Computed values

- FeO₈S₂ [P1, #1]: r²SCAN+U linear pressure coefficient of Eg 10.4 meV/GPa, calculated band-gap deformation potential dE_g/d ln V -0.33 eV, calculated derivative of the smallest direct gap with respect to ln V -0.32 eV, d ln μ/d ln V of the magnetic moment μ 0.21, bulk modulus (K) 31.4 GPa
- Mn₃Ni₃Sn₂ [R3m, #160], 119Sn Mössbauer spectrum: DFT-r2SCAN average isomer shift relative to CaSnO₃ or SnO₂ 1.34 mm/s